Simulation summary

Task: estimate the r2SCAN meta-GGA result for Zr2NbIr (Ama2).
Answer: total EPC strength λ 0.961 and conduction-electron mean free path at 300 K 1.643 nm

Q: What does r2SCAN meta-GGA give for CoAl3 (Cmcm)?
A: The total EPC strength λ is 0.314 and the conduction-electron mean free path at 300 K is 8.908 nm.

Task: estimate the r2SCAN meta-GGA result for ordered Hf<sub>0.5</sub>Zr<sub>1.5</sub>Ga (Fmm2).
Answer: total EPC strength λ 0.527 and conduction-electron mean free path at 300 K 3.432 nm

Task: estimate the DFT (PBEsol) result for Pd<sub>2</sub>Ta (Immm).
Answer: total EPC strength λ 0.414 and conduction-electron mean free path at 300 K 8.361 nm

Q: What does r2SCAN meta-GGA give for GaW<sub>6</sub>Ti (Amm2)?
A: The total EPC strength λ is 0.914 and the conduction-electron mean free path at 300 K is 6.295 nm.

Task: estimate the DFT (PBEsol) result for TaZrBa<sub>2</sub>O<sub>6</sub> (Fm-3m) (constrained to the Ba<sub>2</sub>TiTaO<sub>6</sub> lattice).
Answer: total EPC strength λ 0.186 and conduction-electron mean free path at 300 K 17.91 nm

Q: What does r2SCAN meta-GGA give for Ga<sub>2</sub>Ir (Immm) (constrained to the IrAl<sub>2</sub> lattice)?
A: The total EPC strength λ is 0.821 and the conduction-electron mean free path at 300 K is 6.224 nm.

Task: estimate the r2SCAN meta-GGA result for Mo<sub>2</sub>Ti (Cmmm).
Answer: total EPC strength λ 0.715 and conduction-electron mean free path at 300 K 4.239 nm

Q: What does DFT (PBEsol) give for InCu<sub>3</sub> (Pm-3m)?
A: The total EPC strength λ is 0.312 and the conduction-electron mean free path at 300 K is 15.79 nm.

Q: What does DFT (PBEsol) give for nitinol (Pnma) (remark: doubtful)?
A: The total EPC strength λ is 0.329 and the conduction-electron mean free path at 300 K is 3.385 nm.

Task: estimate the r2SCAN meta-GGA result for MoW<sub>2</sub>C<sub>3</sub> (Cm).
Answer: total EPC strength λ 0.168 and conduction-electron mean free path at 300 K 22.85 nm

Q: What does DFT (PBEsol) give for Al<sub>3</sub>Ru (Cmcm)?
A: The total EPC strength λ is 0.439 and the conduction-electron mean free path at 300 K is 6.769 nm.